Simulation summary

[MS-B86bl] CsRbCu2F6 [I422]: cell volume V = 348.7 Å³, number of formula units Z = 2
[HSE06+D3] monoclinic CdBi₂S₄ [C2/m, #12]: cell volume V = 652.7 Å³, number of formula units Z = 4
[r²SCAN+rVV10] C16H14IN3Se2 [P1]: cell volume V = 416.9 Å³, number of atoms in the cell = 36, volume per atom = 11.58 Å³
[PET-OMat-S (machine-learned potential)] D022 Al₃Nb [I4/mmm, #139]: cell volume V = 128.2 Å³, number of formula units Z = 2
[PET-OMat-S (machine-learned potential)] tetragonal VTiO₄ [P-42₁m, #113]: cell volume V = 125.9 Å³, number of atoms in the cell = 12
[PBEsol] CeCoO3 [R-3c]: cell volume V (hexagonal axes) = 318.9 Å³, number of formula units Z = 6
[LDA] tetragonal Al₃Ru₄W [I4/mmm, #139]: cell volume V = 213.5 Å³, number of atoms in the cell = 16, volume per atom = 13.35 Å³
[HSE06] orthorhombic Sc₄CS₂ [Cmmm, #65]: cell volume V = 255.0 Å³, number of atoms in the cell = 14, volume per atom = 18.21 Å³
[r²SCAN+rVV10] orthorhombic In₂LaSb₂ [Cmcm, #63]: cell volume V = 581.2 Å³, number of formula units Z = 4
[r2SCAN] tetragonal MgTe₃ [P4₂/mmc, #131]: cell volume V (Z = 2) = 299.6 Å³
[SevenNet-0 (machine-learned potential)] rhombohedral Hf₃Ge₃N₈ [R3, #146]: cell volume V (hexagonal axes) = 574.7 Å³, number of formula units Z = 3, volume per atom = 13.68 Å³
[r2SCAN] BaBi4Ti4O15 [Cm]: cell volume V (96 atoms) = 1270 Å³, volume per atom = 13.23 Å³
[PBEsol] AgTaSe3 [Cmcm]: cell volume V (20 atoms) = 410.4 Å³, volume per atom = 20.52 Å³
[LDA] NbMoN2 [P-6m2]: cell volume V = 79.32 Å³, number of formula units Z = 2
[r2SCAN] L12 Ni₃Pt: cell volume V = 47.55 Å³, number of formula units Z = 1
[PBE+D3(BJ)] trigonal ordered TiS₀.₂SeTe₀.₈ [P3m1, #156]: cell volume V (15 atoms) = 334.1 Å³
[r2SCAN] hexagonal InMn₂C [P6₃/mmc, #194]: cell volume V = 103.0 Å³, number of atoms in the cell = 8
[optPBE-vdW] triclinic Cd₂Mg₂Se₃S [P1, #1]: cell volume V = 209.2 Å³, number of formula units Z = 1, volume per atom = 26.15 Å³
[r2SCAN] Ce2ThO6 [I4/mmm]: cell volume V (Z = 2) = 248.9 Å³, volume per atom = 13.83 Å³
[r²SCAN+D3(BJ)] SnO2 [P63mc]: cell volume V (6 atoms) = 76.77 Å³
[PBEsol] orthorhombic YGe₃ [Cmcm, #63]: cell volume V (Z = 4) = 320.2 Å³, volume per atom = 20.01 Å³
[r2SCAN] elpasolite GdNaCs₂Br₆: cell volume V (Z = 4) = 1478 Å³
[r2SCAN] α-Li₃BO₃: cell volume V = 240.5 Å³, number of atoms in the cell = 28
[r²SCAN+rVV10] Rb2SiI6 [P63mc]: cell volume V = 706.7 Å³, number of formula units Z = 2